Calculated properties

Calculations on orthorhombic In3Ga4Sn (Pmmn, no. 59) with r2SCAN meta-GGA yield a density of states at the Fermi energy of 0.44 per eV per atom.
With r2SCAN meta-GGA, we obtain for orthorhombic CaIn6Bi (Cmmm, no. 65) a density of states at the Fermi energy of 0.50 per eV per atom.
Calculations on Na5CeO4 (C2/m) with r2SCAN+U yield a density of states at the Fermi energy of 0.079 per eV per atom.
With r2SCAN meta-GGA, we obtain for monoclinic La3Ni4In7 (C2/m, no. 12) a density of states at the Fermi energy of 0.57 per eV per atom.
With r2SCAN meta-GGA, we obtain for tetragonal BaMg6Al2 (P4/mmm, no. 123) a density of states at the Fermi energy of 0.37 per eV per atom.
Calculations on YPdCuZn (R3m) with r2SCAN meta-GGA yield a density of states at the Fermi energy of 0.51 per eV per atom.
With r2SCAN meta-GGA, we obtain for orthorhombic NaEuVO4 (Cmcm, no. 63) a density of states at the Fermi energy of 0.11 per eV per atom.
With r2SCAN meta-GGA, we obtain for monoclinic Sc6SnAs2Te3 (C2/m, no. 12) a density of states at the Fermi energy of 0.44 per eV per atom.
Calculations on monoclinic Zr5S8 (C2/m, no. 12) with r2SCAN meta-GGA yield a density of states at the Fermi energy of 0.35 per eV per atom.
With r2SCAN+rVV10, we obtain for monoclinic La4SBr5 (C2/m, no. 12) a density of states at the Fermi energy of 0.25 per eV per atom.
With r2SCAN meta-GGA, we obtain for monoclinic LaYSc2Se4 (P2/m, no. 10) a density of states at the Fermi energy of 0.59 per eV per atom.
Calculations on tetragonal CaSc2Ru (P4/mmm, no. 123) with r2SCAN meta-GGA yield a density of states at the Fermi energy of 0.54 per eV per atom.
Calculations on PtRuO4 (Cmmm) with r2SCAN meta-GGA yield a density of states at the Fermi energy of 0.056 per eV per atom.
With r2SCAN meta-GGA, we obtain for Sc2Mn3Ir (C2/m) a density of states at the Fermi energy of 0.74 per eV per atom.
With r2SCAN meta-GGA, we obtain for cubic ScRh2Bi (Fm-3m, no. 225) a density of states at the Fermi energy of 1.30 per eV per atom.
Calculations on tetragonal VFe2Ni9 (P4/mmm, no. 123) with r2SCAN meta-GGA yield a density of states at the Fermi energy of 0.51 per eV per atom.
Calculations on SmCuSn (P63/mmc) with r2SCAN meta-GGA yield a density of states at the Fermi energy of 0.26 per eV per atom.
Calculations on orthorhombic LaNi2In (Pmma, no. 51) with r2SCAN meta-GGA yield a density of states at the Fermi energy of 0.51 per eV per atom.
Calculations on monoclinic La6IrP2Se3 (C2/m, no. 12) with r2SCAN+rVV10 yield a density of states at the Fermi energy of 0.46 per eV per atom.
Calculations on monoclinic In16Sn12Bi (Cm, no. 8) with r2SCAN meta-GGA yield a density of states at the Fermi energy of 0.42 per eV per atom.
With r2SCAN+rVV10, we obtain for rhombohedral Sr8PtN4 (R-3m, no. 166) a density of states at the Fermi energy of 0.13 per eV per atom.
Calculations on alpha-PbO2 with r2SCAN meta-GGA yield a density of states at the Fermi energy of 0.024 per eV per atom.
Calculations on tetragonal HfTiAu (P4/nmm, no. 129) with r2SCAN meta-GGA yield a density of states at the Fermi energy of 0.53 per eV per atom.
Calculations on cubic CrFe4Pt (F-43m, no. 216) with r2SCAN meta-GGA yield a density of states at the Fermi energy of 0.51 per eV per atom.